DFT results

rhombohedral Mo5Ti2 (R-3m, rhombohedral) / r2SCAN / small-sphere absorption in water over the 400–700 nm range: 10 μm²/μm³ / small-sphere absorption in water over the 700–1350 nm range: 3.2 μm²/μm³
Sr2CaP2 (Cmc21), electrons / HSE06+SOC / Seebeck coefficient (1e+18 cm⁻³ doping, 900 K): -575 uV/K / Seebeck coefficient (1e+19 cm⁻³ doping, 900 K): -379 uV/K / Seebeck coefficient (1e+20 cm⁻³ doping, 900 K): -203 uV/K / Seebeck coefficient (1e+21 cm⁻³ doping, 900 K): -104 uV/K
tetragonal calcium titanium trioxide (I4/mcm, tetragonal), +2.4% strain applied along the [100] axis / GW (G0W0 from r2SCAN) / calculated Eg (direct): 3.910 eV [expt.: unstrained CaTiO3 (orthorhombic perovskite, Pnma): smallest direct gap = 3.5 eV (Gamma-Gamma, approximate)]
hexagonal silicon diphosphate (P6_3/m, hexagonal), oxygen interstitial / r2SCAN, against HSE06's band edges / depth of the donor charge transition level from the CBM: 6.39 eV / acceptor level above the VBM: 3.68 eV / deepest defect level measured from the nearest band edge: 4.06 eV
CsTlZnCl4 (P21/m) / r2SCAN+rVV10 / shortest Zn–Cl bond length: 2.24 Å / shortest Tl–Cl bond length: 3.14 Å / shortest Cs–Cl bond length: 3.40 Å
monoclinic InMnS5Sn2 (P2_1, monoclinic) / r2SCAN+rVV10 / mh* (17° from c*): 0.51 m0 / b-axis hole mass mh,b: 0.52 m0 / effective hole mass along a direction 17° from the a axis: 3.2 m0
monoclinic Ba4IrSr (C2/c, monoclinic) / r2SCAN / magnetization M: 0.1 μB per atom
orthorhombic CaGa2Pt (Cmcm, orthorhombic) / r2SCAN / real permittivity ε′ at 633 nm: -2.0 / dielectric loss factor ε″ at 633 nm wavelength: 15
Ti2TaV3C4 (P-3m1), at 4 GPa / AM05 / DOS within ~0.2 eV of EF: 0.576 states/eV per atom / spin polarization ratio near the Fermi energy: 7.22 % / largest local magnetic moment (spin contribution): 0.607 μ_B
trigonal NpO8Rb3Ti2 (P-3m1, trigonal) / r2SCAN / effective valence band density of states (300 K): 1.2e+20 per cm³ / energy separation to the next valence band of the same spin: 0.62 eV / energy separation between the spin-up and spin-down valence-band maxima: 1.65 eV
orthorhombic CuO2Rb (Cmcm, orthorhombic), at T = 300 K / r2SCAN / v_median of heat carriers along the axis of smallest κ: 1.3 km s⁻¹ / median phonon lifetime (heat-carrying modes, minimum-κ direction): 16 ps
rhombohedral octalithium plumbate (R-3, rhombohedral) / r2SCAN / second-order elastic constant C11: 170 GPa / second-order elastic constant C12: 55.4 GPa / second-order elastic constant C13: 48.9 GPa / second-order elastic constant C33: 173 GPa / second-order elastic constant C44: 62.2 GPa / second-order elastic constant C14: -1.2 GPa
MgAg3 (P63/mmc) / r2SCAN / heat of formation: -0.1 eV per atom
tetragonal BaLaO6Ti2 (P4/mmm, tetragonal) / r2SCAN+U / ε2 at 3 eV excluding the intraband (Drude) term: 0.17 / ε2 at 5 eV excluding the intraband (Drude) term: 5.1
ScMgIn (P63/mmc) / r2SCAN / heat of formation: -0.4 eV per atom
hexagonal C2Hf3Si (P6_3/mmc, hexagonal) / r2SCAN / ε2 at 0.5 eV excluding the intraband (Drude) term: 19 / ε2 at 0.75 eV excluding the intraband (Drude) term: 15 / ε2 at 1 eV excluding the intraband (Drude) term: 15 / ε2 at 1.25 eV excluding the intraband (Drude) term: 19 / ε2 at 1.5 eV excluding the intraband (Drude) term: 21 / ε2 at 2 eV excluding the intraband (Drude) term: 20